First-principles data

We ran r2SCAN+rVV10 on the copper telluride CuTe$_2$ (P$\bar{3}$m1, trigonal) and found that its density is 7.59 g/cm³, its cohesive energy is 3.06 eV/atom and its states at Fermi level is 0.496 per eV per atom.